Within r2SCAN + SOC, p-type transport in barium neodymium niobate (space group Fm-3m, no. 225) is found to have a highest power factor over relaxation time (300 K) of 36 ×10¹⁰ W/(m K² s), a highest power factor over relaxation time (600 K) of 72 ×10¹⁰ W/(m K² s) and a highest power factor over relaxation time (900 K) of 94 ×10¹⁰ W/(m K² s).
Within r2SCAN + SOC, holes in K3SiF7 (space group P4/mbm) (remark: The holes are so heavy that they may hop rather than move in bands, which the calculation assumes) is found to have a highest power factor over relaxation time (300 K) of 15 ×10¹⁰ W/(m K² s), a highest power factor over relaxation time (600 K) of 14 ×10¹⁰ W/(m K² s) and a highest power factor over relaxation time (900 K) of 12 ×10¹⁰ W/(m K² s).
P-type transport in ordered W0.5Mo0.5O3 (space group R3m, no. 160) was studied in r2SCAN + SOC, where its highest power factor over relaxation time (300 K) equals 41 ×10¹⁰ W/(m K² s), its highest power factor over relaxation time (600 K) equals 76 ×10¹⁰ W/(m K² s) and its highest power factor over relaxation time (900 K) equals 98 ×10¹⁰ W/(m K² s).
Within r2SCAN + SOC, conduction electrons in K4PbO4 (potassium lead oxide) (space group P-1, no. 2) is found to have a highest power factor over relaxation time (300 K) of 3.0 ×10¹⁰ W/(m K² s), a highest power factor over relaxation time (600 K) of 8.1 ×10¹⁰ W/(m K² s) and a highest power factor over relaxation time (900 K) of 14 ×10¹⁰ W/(m K² s).
Within r2SCAN + SOC, p-type transport in Sr3CaTi4O12 (strontium calcium titanium oxide) (space group C2, no. 5) is found to have a highest power factor over relaxation time (300 K) of 32 ×10¹⁰ W/(m K² s), a highest power factor over relaxation time (600 K) of 52 ×10¹⁰ W/(m K² s) and a highest power factor over relaxation time (900 K) of 63 ×10¹⁰ W/(m K² s).
Within r2SCAN + SOC, p-type transport in silver perrhenate (space group I41/a, no. 88) (remark: The holes are so heavy that they may hop rather than move in bands, which the calculation assumes) is found to have a highest power factor over relaxation time (300 K) of 19 ×10¹⁰ W/(m K² s), a highest power factor over relaxation time (600 K) of 18 ×10¹⁰ W/(m K² s) and a highest power factor over relaxation time (900 K) of 17 ×10¹⁰ W/(m K² s).
Within r2SCAN + SOC, conduction electrons in KInP2S7 (space group C2, no. 5) is found to have a highest power factor over relaxation time (300 K) of 8.8 ×10¹⁰ W/(m K² s), a highest power factor over relaxation time (600 K) of 12 ×10¹⁰ W/(m K² s) and a highest power factor over relaxation time (900 K) of 11 ×10¹⁰ W/(m K² s).
Within HSE06 + SOC, p-type transport in ordered ZnSe0.875S0.125 (space group F-43m, no. 216) is found to have a highest power factor over relaxation time (300 K) of 7.2 ×10¹⁰ W/(m K² s), a highest power factor over relaxation time (600 K) of 24 ×10¹⁰ W/(m K² s) and a highest power factor over relaxation time (900 K) of 42 ×10¹⁰ W/(m K² s).
P-type transport in ScRh3C (scandium rhodium carbide) (space group Pm-3m, no. 221) was studied in r2SCAN + SOC (remark: The undoped crystal's own electrons and holes change the coefficient by 10 μV/K or more up to 10²⁰ per cm³ at 300 K, up to 10²¹ at 600 K and up to 10²¹ at 900 K, and the second set's often at heavier doping and lower temperature too. Those values hang on the overlap, and on giving electrons and holes the same relaxation time. r2SCAN can close a real gap. HSE06 gives these bands no gap), where its highest power factor over relaxation time (300 K) equals 36 ×10¹⁰ W/(m K² s), its highest power factor over relaxation time (600 K) equals 65 ×10¹⁰ W/(m K² s) and its highest power factor over relaxation time (900 K) equals 65 ×10¹⁰ W/(m K² s).
Within HSE06 + SOC, conduction electrons in HgGa4As4Se (space group R3m, no. 160) is found to have a highest power factor over relaxation time (300 K) of 0.94 ×10¹⁰ W/(m K² s) and a highest power factor over relaxation time (900 K) of 11 ×10¹⁰ W/(m K² s).
Within r2SCAN + SOC, conduction electrons in Ag3SbSe2S2 (space group C2, no. 5) (remark: The undoped crystal's own electrons and holes change the coefficient by 10 μV/K or more up to 10¹⁸ per cm³ at 900 K, and the second set's often at heavier doping and lower temperature too. Those values hang on the gap, and on giving electrons and holes the same relaxation time. r2SCAN usually makes a gap too narrow. HSE06 gives these bands a gap of 1.07 eV) is found to have a highest power factor over relaxation time (with a coefficient of at least 100 microvolt per K, 300 K) of 1.7 ×10¹⁰ W/(m K² s), a highest power factor over relaxation time (with a coefficient of at least 100 microvolt per K, 600 K) of 4.4 ×10¹⁰ W/(m K² s) and a highest power factor over relaxation time (with a coefficient of at least 100 microvolt per K, 900 K) of 12 ×10¹⁰ W/(m K² s).
P-type transport in Rb3PdF5 (rubidium palladium fluoride) (space group P4/mbm, no. 127) was studied in r2SCAN + SOC (remark: The holes are so heavy that they may hop rather than move in bands, which the calculation assumes), where its highest power factor over relaxation time (300 K) equals 0.80 ×10¹⁰ W/(m K² s), its highest power factor over relaxation time (600 K) equals 0.57 ×10¹⁰ W/(m K² s) and its highest power factor over relaxation time (900 K) equals 0.50 ×10¹⁰ W/(m K² s).
Conduction electrons in Li2BaMg(PO4)2 (space group P-3, no. 147) was studied in HSE06 + SOC, where its highest power factor over relaxation time (with a coefficient of at least 100 microvolt per K, 300 K) equals 3.0 ×10¹⁰ W/(m K² s).
Conduction electrons in orthorhombic CsAgCl2 was studied in HSE06 + SOC, where its highest power factor over relaxation time (300 K) equals 2.6 ×10¹⁰ W/(m K² s), its highest power factor over relaxation time (600 K) equals 7.0 ×10¹⁰ W/(m K² s) and its highest power factor over relaxation time (900 K) equals 12 ×10¹⁰ W/(m K² s).
Within HSE06 + SOC, p-type transport in BiInWO6 (bismuth indium tungsten oxide) (space group P-31c, no. 163) is found to have a highest power factor over relaxation time (300 K) of 4.4 ×10¹⁰ W/(m K² s), a highest power factor over relaxation time (600 K) of 12 ×10¹⁰ W/(m K² s) and a highest power factor over relaxation time (900 K) of 20 ×10¹⁰ W/(m K² s).
Within r2SCAN + SOC, p-type transport in ordered Ga0.25Al0.75As (space group P-43m, no. 215) is found to have a highest power factor over relaxation time (300 K) of 9.9 ×10¹⁰ W/(m K² s), a highest power factor over relaxation time (600 K) of 36 ×10¹⁰ W/(m K² s) and a highest power factor over relaxation time (900 K) of 72 ×10¹⁰ W/(m K² s).
Within r2SCAN + SOC, conduction electrons in BiInSe3 (bismuth indium selenide) (space group R3m, no. 160) (remark: The undoped crystal's own electrons and holes change the coefficient by 10 μV/K or more up to 10¹⁸ per cm³ at 600 K and up to 10¹⁹ at 900 K, and the second set's often at heavier doping and lower temperature too. Those values hang on the gap, and on giving electrons and holes the same relaxation time. r2SCAN usually makes a gap too narrow. HSE06 gives these bands a gap of 0.64 eV) is found to have a highest power factor over relaxation time (with a coefficient of at least 100 microvolt per K, 300 K) of 2.0 ×10¹⁰ W/(m K² s) and a highest power factor over relaxation time (with a coefficient of at least 100 microvolt per K, 600 K) of 22 ×10¹⁰ W/(m K² s).
Conduction electrons in high quartz (silica) was studied in r2SCAN + SOC, where its highest power factor over relaxation time (300 K) equals 3.1 ×10¹⁰ W/(m K² s), its highest power factor over relaxation time (600 K) equals 8.5 ×10¹⁰ W/(m K² s) and its highest power factor over relaxation time (900 K) equals 15 ×10¹⁰ W/(m K² s).
Within HSE06 + SOC, conduction electrons in AgAlTeS (space group I212121, no. 24) is found to have a highest power factor over relaxation time (300 K) of 1.9 ×10¹⁰ W/(m K² s), a highest power factor over relaxation time (600 K) of 5.3 ×10¹⁰ W/(m K² s) and a highest power factor over relaxation time (900 K) of 9.5 ×10¹⁰ W/(m K² s).
Within HSE06 + SOC, conduction electrons in SrMgGe (strontium magnesium germanide) (space group Pnma, no. 62) is found to have a highest power factor over relaxation time (with a coefficient of at least 100 microvolt per K, 300 K) of 9.0 ×10¹⁰ W/(m K² s).
Conduction electrons in Ag2SeF6 (space group C2/m, no. 12) was studied in HSE06 + SOC, where its highest power factor over relaxation time (with a coefficient of at least 100 microvolt per K, 300 K) equals 15 ×10¹⁰ W/(m K² s).
P-type transport in Tl2HgGeTe4 (space group I-42m, no. 121) was studied in r2SCAN + SOC (remark: The undoped crystal's own electrons and holes change the coefficient by 10 μV/K or more up to 10¹⁹ per cm³ at 300 K, up to 10²⁰ at 600 K and up to 10²⁰ at 900 K, and the second set's often at heavier doping and lower temperature too. Those values, of which some even have their sign reversed, hang on the gap, and on giving electrons and holes the same relaxation time. r2SCAN usually makes a gap too narrow. HSE06 gives these bands a gap of 0.32 eV), where its highest power factor over relaxation time (300 K) equals 5.3 ×10¹⁰ W/(m K² s), its highest power factor over relaxation time (600 K) equals 13 ×10¹⁰ W/(m K² s) and its highest power factor over relaxation time (900 K) equals 22 ×10¹⁰ W/(m K² s).
Conduction electrons in lithium monophosphide (space group P21/c, no. 14) was studied in r2SCAN + SOC (remark: The undoped crystal's own electrons and holes change the coefficient by 10 μV/K or more up to 10¹⁸ per cm³ at 900 K, and the second set's often at heavier doping and lower temperature too. Those values hang on the gap, and on giving electrons and holes the same relaxation time. r2SCAN usually makes a gap too narrow. HSE06 gives these bands a gap of 1.49 eV), where its highest power factor over relaxation time (600 K) equals 21 ×10¹⁰ W/(m K² s).
Within HSE06 + SOC, conduction electrons in ordered SiTe1.5S0.5 (space group Cm, no. 8) is found to have a highest power factor over relaxation time (with a coefficient of at least 100 microvolt per K, 900 K) of 17 ×10¹⁰ W/(m K² s).
Within r2SCAN + SOC, conduction electrons in ordered In0.5Ga0.5F2 (space group C2/c, no. 15) is found to have a highest power factor over relaxation time (300 K) of 9.5 ×10¹⁰ W/(m K² s), a highest power factor over relaxation time (600 K) of 25 ×10¹⁰ W/(m K² s) and a highest power factor over relaxation time (900 K) of 43 ×10¹⁰ W/(m K² s).
Within r2SCAN + SOC, holes in Hg2CdSeS2 (space group Cmc21) (remark: The undoped crystal's own electrons and holes change the coefficient by 10 μV/K or more up to 10¹⁹ per cm³ at 600 K and up to 10²⁰ at 900 K, and the second set's often at heavier doping and lower temperature too. Those values, of which some even have their sign reversed, hang on the gap, and on giving electrons and holes the same relaxation time. r2SCAN usually makes a gap too narrow. HSE06 gives these bands a gap of 0.79 eV) is found to have a highest power factor over relaxation time (with a coefficient of at least 100 microvolt per K, 300 K) of 9.0 ×10¹⁰ W/(m K² s).
Within r2SCAN + SOC, p-type transport in TlC6OF5 (space group P-1, no. 2) (remark: The holes are so heavy that they may hop rather than move in bands, which the calculation assumes) is found to have a highest power factor over relaxation time (300 K) of 3.8 ×10¹⁰ W/(m K² s), a highest power factor over relaxation time (600 K) of 3.8 ×10¹⁰ W/(m K² s) and a highest power factor over relaxation time (900 K) of 3.5 ×10¹⁰ W/(m K² s).
P-type transport in C12H21N2NaS (space group P-1, no. 2) was studied in HSE06 + SOC (remark: The holes are so heavy that they may hop rather than move in bands, which the calculation assumes), where its highest power factor over relaxation time (300 K) equals 2.7 ×10¹⁰ W/(m K² s), its highest power factor over relaxation time (600 K) equals 1.8 ×10¹⁰ W/(m K² s) and its highest power factor over relaxation time (900 K) equals 1.8 ×10¹⁰ W/(m K² s).
Within HSE06 + SOC, holes in BaCa2Sb2 (space group P-3m1) is found to have a highest power factor over relaxation time (300 K) of 6.6 ×10¹⁰ W/(m K² s), a highest power factor over relaxation time (600 K) of 18 ×10¹⁰ W/(m K² s) and a highest power factor over relaxation time (900 K) of 26 ×10¹⁰ W/(m K² s).
Within r2SCAN + SOC, conduction electrons in antimony selenide (space group Fdd2, no. 43) (remark: The undoped crystal's own electrons and holes change the coefficient by 10 μV/K or more up to 10¹⁹ per cm³ at 600 K and up to 10²⁰ at 900 K, and the second set's often at heavier doping and lower temperature too. Those values hang on the gap, and on giving electrons and holes the same relaxation time. r2SCAN usually makes a gap too narrow. HSE06 gives these bands a gap of 0.39 eV) is found to have a highest power factor over relaxation time (300 K) of 11 ×10¹⁰ W/(m K² s), a highest power factor over relaxation time (600 K) of 35 ×10¹⁰ W/(m K² s) and a highest power factor over relaxation time (900 K) of 61 ×10¹⁰ W/(m K² s).
Conduction electrons in KSbP2S6 (space group P21, no. 4) was studied in r2SCAN + SOC, where its highest power factor over relaxation time (300 K) equals 5.8 ×10¹⁰ W/(m K² s), its highest power factor over relaxation time (600 K) equals 8.8 ×10¹⁰ W/(m K² s) and its highest power factor over relaxation time (900 K) equals 9.2 ×10¹⁰ W/(m K² s).
Conduction electrons in SrLaMgNbO6 (space group I-4, no. 82) was studied in HSE06 + SOC, where its highest power factor over relaxation time (300 K) equals 24 ×10¹⁰ W/(m K² s), its highest power factor over relaxation time (600 K) equals 43 ×10¹⁰ W/(m K² s) and its highest power factor over relaxation time (900 K) equals 49 ×10¹⁰ W/(m K² s).